Calculated properties

Ta3Ru2W [P4/mmm, tetragonal] was studied in MACE-MPA-0 (machine-learned potential), where its bulk modulus K equals 251 GPa.